Calculated properties

Crystal & Symmetry & Method & Result \\
\hline
GdN & Fm$\bar{3}$m & r2SCAN & sunlight absorbed by an opaque piece 72 %; daylight through a 10 nm film 56 %; mean interband ε2 from 800 to 2500 nm 5.9 \\
Ta$_{4}$SiTe$_{4}$ & Pbam & r2SCAN+rVV10 & sunlight absorbed by an opaque piece 60 %; daylight through a 10 nm film 39 %; width of hyperbolic range 0.20 eV; mean interband ε2 from 800 to 2500 nm 7.4 \\